First-principles data

With r²SCAN, we obtain for Hf$_5$CuAs$_3$ [P6$_3$/mcm] a unit-cell volume (Z = 2) of 317.2 Å³.
With rev-vdW-DF2, we obtain for C$_3$H$_{12}$InN [R3m] a cell volume (hexagonal axes, 51 atoms) of 538.9 Å³ and a volume per atom of 10.57 Å³.
With r²SCAN, we obtain for Sr$_2$TaVO$_6$ [Fm$\bar{3}$m] a volume of the conventional unit cell of 498.8 Å³ and a number of atoms in the cell of 40.
Calculations on BaAu$_2$Si [I$\bar{4}$2d] with r²SCAN yield a conventional cell volume (16 atoms) of 466.7 Å³.
Calculations on GaZrTe [P$\bar{3}$m1] with r2SCAN+rVV10 yield a volume of the unit cell of 145.3 Å³ and a number of formula units Z of 2.
Calculations on Sc2Ge2Te5 [P-3m1] with rev-vdW-DF2 yield a cell volume V (9 atoms) of 256.8 Å³.
Calculations on Hg2STe [R3m] with GGA-PBEsol yield a unit cell volume (hexagonal axes, 12 atoms) of 359.3 Å³ and a volume per atom of 29.94 Å³.
Calculations on MgSnO$_2$ [P4/mmm] with GGA-PBEsol yield a cell volume V of 53.47 Å³ and a number of formula units Z of 1.
Calculations on rhombohedral phosphorus with vdW-DF3-opt1 yield a unit cell volume (hexagonal axes, 6 atoms) of 96.34 Å³ and a volume per atom of 16.06 Å³.
With OFR2, we obtain for ordered MgS$_{0.2}$Se$_{0.8}$ [Immm] a unit cell volume of 387.2 Å³ and a number of atoms in the cell of 20.
Calculations on BaSrCaS$_3$ [C2/m] with HISS yield a unit cell volume (Z = 4) of 663.6 Å³.
With Stillinger-Weber (force field), we obtain for ZnSe (zinc(II) selenide) [P4$_2$/mnm] a cell volume of 201.5 Å³ and a number of formula units Z of 4.
With r²SCAN, we obtain for ScMg$_2$Zn [I4/mmm] a volume of the unit cell of 321.9 Å³ and a number of formula units Z of 4.
With r²SCAN, we obtain for KIO$_3$ (potassium iodate) [R$\bar{3}$] a cell volume V (hexagonal axes, Z = 6) of 573.6 Å³.
With HSE, we obtain for Sr2Si5N8 [Pmn21] a unit cell volume of 363.0 Å³, a number of formula units Z of 2 and a volume per atom of 12.10 Å³.
Calculations on Sr$_3$Sc$_3$In$_2$C$_2$ [P$\bar{4}$m2] with GGA-PBEsol yield a unit cell volume (Z = 1) of 237.4 Å³.
With r²SCAN, we obtain for ordered Sc$_{0.75}$In$_{0.25}$N [Pmmm] a unit cell volume of 94.28 Å³ and a number of atoms in the cell of 8.
With GGA-PBEsol, we obtain for P2-sodium cobalt oxide a unit cell volume of 74.50 Å³, a number of formula units Z of 2 and a volume per atom of 9.313 Å³.
With SevenNet-0 (machine-learned potential), we obtain for Hf$_2$TiSi$_6$ [C222] a volume of the conventional unit cell (18 atoms) of 276.4 Å³ and a volume per atom of 15.35 Å³.
With MS2, we obtain for zinc-blende cuprous chloride [F$\bar{4}$3m] a unit-cell volume (Z = 4) of 154.6 Å³.
Calculations on Hf$_2$Ru [P4/mmm] with r²SCAN yield a conventional cell volume of 111.5 Å³ and a number of formula units Z of 2.
Calculations on Pt2RhSc [No. 12] with GGA-PBEsol yield a unit cell volume of 120.7 Å³ and a number of atoms in the cell of 8.
Calculations on vanadium dioxide(B) with GGA-PBE yield a unit cell volume (Z = 8) of 274.2 Å³.
With r²SCAN, we obtain for Cd$_2$Pb$_2$SSe$_2$Te [Amm2] a volume of the conventional unit cell (16 atoms) of 518.8 Å³.